DFT results

Within r2SCAN, Mo$_{2}$Ni$_{7}$ [C2/m, No. 12] is found to have an average distance from the Mo site to its 16 nearest neighbors of 2.752 Å.